r2SCAN run on La2Sc3Sn4 (P21/c) finished: volume of the conventional unit cell = 487.8 Å³, number of formula units Z = 2